DFT results

PBEsol against the same mixture relaxed again run on Zr4FeN2 (Cmcm), compare: mixture finished: energy in PBEsol above the mixture of its competing phases = 13 meV per atom